Ga (space group Fm-3m) was studied in r²SCAN+rVV10, where its unit cell volume equals 70.20 Å³ and its number of atoms in the cell equals 4.

Fe2PtNi9 (space group P4/mmm) was studied in MACE-MPA-0 (machine-learned potential), where its unit cell volume equals 138.4 Å³ and its number of formula units Z equals 1.

Ho₅O₄(TeO₃)₂Cl₃ (space group C2/m) was studied in r²SCAN, where its unit cell volume equals 657.2 Å³ and its number of atoms in the cell equals 40.

Within r²SCAN, LiAgSbNbO₆ (space group R3) is found to have a unit cell volume (hexagonal axes) of 340.9 Å³, a number of formula units Z of 3 and a volume per atom of 11.36 Å³.

NiSc₂O₄ (nickel scandium oxide) (space group I4/mmm) was studied in r²SCAN, where its unit cell volume (14 atoms) equals 151.4 Å³.

Within r²SCAN, Hf₂Ti₃C₄ (hafnium titanium carbide) (space group C2/m) is found to have a unit cell volume of 220.7 Å³, a number of atoms in the cell of 18 and a volume per atom of 12.26 Å³.

Within PBEsol, Li₂SrAg₂P₂ (lithium strontium silver phosphide) (space group R3̄m) is found to have a unit cell volume (hexagonal axes) of 374.3 Å³ and a number of formula units Z of 3.

AgCd2GaS4 (space group I-42m) was studied in PET-OMAD-S (machine-learned potential), where its unit cell volume (Z = 2) equals 365.1 Å³ and its volume per atom equals 22.82 Å³.

Within r²SCAN, potassium hexafluoroprotactinate(V) (space group R3) is found to have a unit cell volume (hexagonal axes) of 963.8 Å³, a number of atoms in the cell of 48 and a volume per atom of 20.08 Å³.

smithsonite (zinc(II) carbonate) (space group R3̄c) was studied in r²SCAN, where its unit cell volume (hexagonal axes, Z = 6) equals 280.2 Å³ and its volume per atom equals 9.339 Å³.

Within PET-MAD-S 1.6 (machine-learned potential), RbIn₂ClBr₂ (space group I4/mmm) is found to have a unit cell volume (Z = 2) of 435.4 Å³.

CsK₂Au₃S₃ (cesium potassium gold sulfide) (space group Cmcm) was studied in r²SCAN+rVV10, where its unit cell volume (Z = 4) equals 1027 Å³ and its volume per atom equals 28.53 Å³.

Cs₂SnTe₃ (cesium tin telluride) (space group P2₁/c) was studied in r²SCAN+rVV10, where its unit cell volume equals 2221 Å³ and its number of atoms in the cell equals 48.

Within LDA, indium mononitride (space group P6̄m2) is found to have a unit cell volume of 25.17 Å³, a number of formula units Z of 1 and a volume per atom of 12.58 Å³.

ZrTaAu₈ intermetallic (space group Cmmm) was studied in EAM (force field) (remark: doubtful: it relaxed to a cell whose proportions differ from the given one's by over 8%), where its unit cell volume equals 361.6 Å³ and its number of formula units Z equals 2.

HgZnSnTe₄ (mercury zinc tin telluride) (space group I4̄) was studied in r²SCAN+rVV10, where its unit cell volume (14 atoms) equals 466.9 Å³.